{"formula": "C2 In2 Mn3 Ru3", "sg": "Pmmm", "xc": "DFT-PBEsol", "remark": "not the ground state", "magnetic moment per formula unit [μB]": 7.39}